Calculated properties

| Crystal | Space group | Functional | Result |
|---|---|---|---|
| In3GaP2As2 | P-4m2 | rev-vdW-DF2 | unit cell volume 209.0 Å³; number of formula units Z 1; volume per atom 26.12 Å³ |
| hexagonal SiSn | P63mc | PET-MAD-S 1.6 (machine-learned potential) | unit cell volume 109.6 Å³; number of formula units Z 2 |
| fcc Ir | Fm-3m | GGA-PBE | unit-cell volume 58.06 Å³; number of atoms in the cell 4 |
| trigonal ZrCo2Sb2 | P-3m1 | PET-OMAD-S (machine-learned potential) | volume of the conventional unit cell 89.44 Å³; number of atoms in the cell 5; volume per atom 17.89 Å³ |
| tetragonal PbGeSi14 | P-4m2 | PET-OMat-S (machine-learned potential) | unit-cell volume (Z = 1) 345.4 Å³; volume per atom 21.59 Å³ |
| monoclinic TaNb3As2P2 | Cm | PET-OMat-S (machine-learned potential) | unit cell volume (16 atoms) 271.3 Å³; volume per atom 16.95 Å³ |
| MgMoN2 | P63/mmc | r²SCAN | unit-cell volume 77.12 Å³; number of atoms in the cell 8; volume per atom 9.640 Å³ |
| orthorhombic SrBr2 | Pbca | r²SCAN | cell volume 815.5 Å³; number of atoms in the cell 24 |
| ScTi2N3 | Immm | r²SCAN | unit cell volume 120.2 Å³; number of formula units Z 2; volume per atom 10.02 Å³ |
| Pb2Sn2CdTe5 | P3m1 | r2SCAN+SOC | unit cell volume 347.1 Å³; number of atoms in the cell 10 |
| trigonal Rb3Li2PdF9 | P-3m1 | r²SCAN | unit-cell volume (15 atoms) 224.7 Å³ |
| rhombohedral LiNbO3 | R3c | r²SCAN | unit cell volume (hexagonal axes) 317.1 Å³; number of formula units Z 6 |
| GaAlP2 | P3m1 | PET-MAD-S 1.6 (machine-learned potential) | cell volume V 163.4 Å³; number of atoms in the cell 8; volume per atom 20.42 Å³ |
| Li3In | Pm-3m | GGA-PBE | unit cell volume (Z = 1) 76.03 Å³ |
| monoclinic Bi2MnTiO6 | Pc | r2SCAN+U | conventional cell volume (20 atoms) 264.6 Å³ |
| monoclinic Rh3ReAs4 | Pm | PET-OMAD-S (machine-learned potential) | volume of the conventional unit cell 123.2 Å³; number of formula units Z 1; volume per atom 15.40 Å³ |
| rhombohedral Ge3Ir2Te3 | R-3 | r²SCAN | unit cell volume (hexagonal axes, Z = 12) 2193 Å³ |
| Cu6In2N | Fm-3m | r²SCAN | unit cell volume (Z = 4) 477.1 Å³ |
| orthorhombic Y2UN3 | Immm | r²SCAN | volume of the conventional unit cell 176.0 Å³; number of formula units Z 2 |
| NaCl-type LiH | - | GGA-PBEsol | unit cell volume (Z = 4) 62.71 Å³ |
| BaPbF6 | R-3 | r²SCAN | unit-cell volume (hexagonal axes, 24 atoms) 358.9 Å³; volume per atom 14.95 Å³ |
| tetragonal SrCaCd2F8 | I-4m2 | r²SCAN | unit cell volume 333.4 Å³; number of formula units Z 2 |
| monoclinic Y2Fe3SiGe4 | C2/c | GGA-PBE | volume of the unit cell 642.8 Å³; number of atoms in the cell 40 |
| rhombohedral Li8VO6 | R-3 | GGA-PBEsol | unit cell volume (hexagonal axes, 45 atoms) 362.4 Å³; volume per atom 8.052 Å³ |
| orthorhombic PbSnS2 | Pmmn | GGA-PBEsol | cell volume (Z = 2) 196.8 Å³ |
| trigonal TaMoN2 | P3m1 | GGA-PBE | conventional cell volume 84.21 Å³; number of atoms in the cell 8; volume per atom 10.53 Å³ |
| tetragonal La2ScAlO6 | I4/m | GGA-PBEsol | cell volume V 237.0 Å³; number of formula units Z 2; volume per atom 11.85 Å³ |
| tetragonal Sc3Si2 | P4/mbm | r²SCAN | cell volume V 193.9 Å³; number of formula units Z 2 |
| orthorhombic La2CdO2 | Fmmm | HSE | cell volume (Z = 4) 458.6 Å³; volume per atom 22.93 Å³ |
| rhombohedral RbCrSe2 | R-3m | WC | volume of the unit cell (hexagonal axes) 287.1 Å³; number of atoms in the cell 12; volume per atom 23.92 Å³ |
| NaCl-type GaTe | - | PBE+D3(BJ) | cell volume V 199.9 Å³; number of atoms in the cell 8 |
| rhombohedral LiAgV2Cl6 | R3 | r2SCAN+U | unit-cell volume (hexagonal axes) 634.2 Å³; number of atoms in the cell 30 |